{"formula": "Ir₆Ce₂B₃", "sg": "Pmm2", "xc": "PBE", "E_f [eV/atom]": -0.66}
{"formula": "Sr₂CuSe₂O₆Cl₂", "sg": "P2₁/c", "xc": "r2SCAN", "E_f [eV/atom]": -1.77}
{"formula": "Cr₄ScN₅", "sg": "I4/m", "xc": "r2SCAN+rVV10", "E_f [eV/atom]": -1.19}
{"formula": "AgMo", "sg": "Pmma", "xc": "PBE", "E_f [eV/atom]": 0.51}
{"formula": "PbB₂O₃F₂", "sg": "P31m", "xc": "r2SCAN+rVV10", "E_f [eV/atom]": -2.64}
{"formula": "Sn₂CaF₆", "sg": "Pnnm", "xc": "PBE", "E_f [eV/atom]": -2.79}
{"formula": "Si", "sg": "I41/a", "xc": "r2SCAN", "E_f [eV/atom]": 0.20}
{"formula": "Ni₂CaSiP₂", "sg": "I4/mmm", "xc": "r2SCAN", "E_f [eV/atom]": -0.32}